[r2SCAN+DMFT at 600 K with a fixed double counting] Mn4Fe2Ga3 in I4/mmm, double counting: fixed, bands: r2scan, kelvin: 600: magnetic ions' share of the states at the poorer edge of the gap by DMFT, taken as 0 if there is no gap or a wide band sets it = 0.00 %, mean lasting moment of the Fe atoms by DMFT = 1.32 μB
[r2SCAN+DMFT at 600 K with a fixed double counting] Co5Ge in Cmmm: magnetic ions' share of the states at the poorer edge of the gap by DMFT, taken as 0 if there is no gap or a wide band sets it = 0.00 %
[r2SCAN+DMFT at 600 K with a fixed double counting] Mn2FeSi in F-43m: magnetic ions' share of the states at the poorer edge of the gap by DMFT, taken as 0 if there is no gap or a wide band sets it = 0.00 %
[PBEsol+DMFT at 600 K with a fixed double counting] Ca2MnAl3 in R-3m, double counting: fixed, bands: pbesol, kelvin: 600: magnetic ions' share of the states at the poorer edge of the gap by DMFT, taken as 0 if there is no gap or a wide band sets it = 0.00 %, mean lasting moment of the Mn atoms by DMFT = 3.34 μB
[r2SCAN+DMFT at 600 K with a fixed double counting] PdNi2Co15 in #189, double counting: fixed, bands: r2scan, kelvin: 600: magnetic ions' share of the states at the poorer edge of the gap by DMFT, taken as 0 if there is no gap or a wide band sets it = 0.00 %
[PBEsol+DMFT at 600 K with no U on the anions and a fixed double counting] Mn4NH3 in #221, double counting: fixed, bands: pbesol, kelvin: 600: magnetic ions' share of the states at the poorer edge of the gap by DMFT, taken as 0 if there is no gap or a wide band sets it = 0.00 %
[r2SCAN+DMFT at 600 K with a fixed double counting] Hf2Ta4Co6Si in R-3m, double counting: fixed, bands: r2scan, kelvin: 600: magnetic ions' share of the states at the poorer edge of the gap by DMFT, taken as 0 if there is no gap or a wide band sets it = 0.00 %
[PBEsol+DMFT at 600 K] VWO4 in Pbcn: magnetic ions' share of the states at the poorer edge of the gap by DMFT, taken as 0 if there is no gap or a wide band sets it = 16 %, quasiparticle weight by DMFT = 0.00
[r2SCAN+DMFT at 600 K with a fixed double counting] MoZrN in #129: magnetic ions' share of the states at the poorer edge of the gap by DMFT, taken as 0 if there is no gap or a wide band sets it = 0.00 %
[r2SCAN+DMFT at 600 K with J = 0 eV and a fixed double counting] RuY2 in #140, j: 0.0, double counting: fixed, bands: r2scan, kelvin: 600: magnetic ions' share of the states at the poorer edge of the gap by DMFT, taken as 0 if there is no gap or a wide band sets it = 0.00 %
[r2SCAN+DMFT at 600 K with J = 0 eV] Nb4Ba4O11 in #123, j: 0.0, double counting: following, bands: r2scan, kelvin: 600: magnetic ions' share of the states at the poorer edge of the gap by DMFT, taken as 0 if there is no gap or a wide band sets it = 0.00 %
[PBEsol+DMFT at 600 K] AlNiY3S7 in #173, double counting: following, bands: pbesol, kelvin: 600: magnetic ions' share of the states at the poorer edge of the gap by DMFT, taken as 0 if there is no gap or a wide band sets it = 27 %
[PBEsol+DMFT at 600 K with a fixed double counting] Nb2Fe3Ru in P63/mmc, double counting: fixed, bands: pbesol, kelvin: 600: magnetic ions' share of the states at the poorer edge of the gap by DMFT, taken as 0 if there is no gap or a wide band sets it = 0.00 %
[r2SCAN+DMFT at 600 K with a fixed double counting] NbWS4 in P-6m2, double counting: fixed, bands: r2scan, kelvin: 600: magnetic ions' share of the states at the poorer edge of the gap by DMFT, taken as 0 if there is no gap or a wide band sets it = 0.00 %
[PBEsol+DMFT at 600 K with U = 4.2 eV and a fixed double counting] NbAgCs2Te4 in #70, u: 4.2, double counting: fixed, bands: pbesol, kelvin: 600: magnetic ions' share of the states at the poorer edge of the gap by DMFT, taken as 0 if there is no gap or a wide band sets it = 0.00 %
[r2SCAN+DMFT at 600 K with a fixed double counting] IrFe3Ti2Si2 in #224, double counting: fixed, bands: r2scan, kelvin: 600: magnetic ions' share of the states at the poorer edge of the gap by DMFT, taken as 0 if there is no gap or a wide band sets it = 0.00 %